Computed values

r²SCAN run on K4LiN3Sn2 (C2, No. 5) finished: theoretical density = 2.33 g cm⁻³, E_hull (compound itself excluded from the hull) = 89 meV/atom, cohesive energy (E_coh) = 2.79 eV per atom
r2SCAN+rVV10 run on GaNbSi (Fdd2, No. 43) finished: theoretical density = 6.85 g cm⁻³, E_hull (compound itself excluded from the hull) = 95 meV/atom, cohesive energy (E_coh) = 5.28 eV per atom, D(EF) = 0.30 per eV per atom
r2SCAN+rVV10 run on anti-Ruddlesden–Popper Ca4As2O (I4/mmm) finished: theoretical density = 3.47 g cm⁻³, E_hull (compound itself excluded from the hull) = -54 meV/atom, cohesive energy (E_coh) = 4.53 eV per atom
r²SCAN run on B3C2Li2N (Cmcm, No. 63) finished: theoretical density = 2.12 g cm⁻³, E_hull (compound itself excluded from the hull) = 62 meV/atom, cohesive energy (E_coh) = 5.84 eV per atom